First-principles data

| Formula | Space group | Theory | Average distance from Hf to its 8 nearest neighbors [angstrom] |
|---|---|---|---|
| Hf-Ti-Fe-Sn compound HfTi2Fe6Sn3 | Immm, #71 | DFT-r2SCAN | 2.649 |